Cu5 Sn1 Th1 (space group Pnma)
functional: r2SCAN meta-GGA
ρλ product along the least favorable axis: 59.8 ×10⁻¹⁶ Ω m²

As1 Ca1 Pt1 (space group I41md)
functional: r2SCAN meta-GGA
ρλ product along the least favorable axis: 30.0 ×10⁻¹⁶ Ω m²